DFT results

crystal	symmetry	theory	result
Rb3U3NpS8	R-3m	r2SCAN+rVV10	unit cell volume (hexagonal axes, Z = 3) 1345 Å³
Hg2Al3	P-3m1	rMS-RPBEl	volume of the unit cell 104.9 Å³; number of atoms in the cell 5
TlScTe2	R-3m	DFT-PBE	volume of the conventional unit cell (hexagonal axes, Z = 3) 385.7 Å³
RuPt6Ag3	P3m1	DFT-PBEsol	unit cell volume 152.7 Å³; number of atoms in the cell 10
ordered LiMgSb0.5As0.5	P4mm	DFT-r2SCAN	unit cell volume 133.6 Å³; number of atoms in the cell 6
Ge4Se3Te	Cmmm	DFT-r2SCAN	conventional cell volume 372.5 Å³; number of formula units Z 2
CsCdInCl6	P312	optPBE-vdW	cell volume 305.7 Å³; number of formula units Z 1
ordered Al0.5Ga0.5F3	R-3	revPBE+D3(BJ)	volume of the unit cell (hexagonal axes, 24 atoms) 276.6 Å³
As2Se	P-3m1	r2SCAN+D4	unit cell volume (9 atoms) 207.0 Å³
VGe2	I4/mmm	DFT-PBEsol	unit-cell volume 86.06 Å³; number of formula units Z 2
BiNbO4	I41/amd	DFT-PBEsol	cell volume V 373.0 Å³; number of formula units Z 4
Rh2In2Sn	P-3m1	HISS	unit cell volume 93.56 Å³; number of formula units Z 1
RuNi2Al3	P4/mmm	AM05	unit-cell volume (6 atoms) 73.56 Å³
Pb3ZnSn2Te6	Amm2	DFT-PBEsol	cell volume (24 atoms) 748.5 Å³
Tl3NdDy2Te6	C2/m	r2SCAN+rVV10	unit cell volume (24 atoms) 829.4 Å³
Fe	R-3m	SevenNet-0 (machine-learned potential)	volume of the unit cell (hexagonal axes, 9 atoms) 93.59 Å³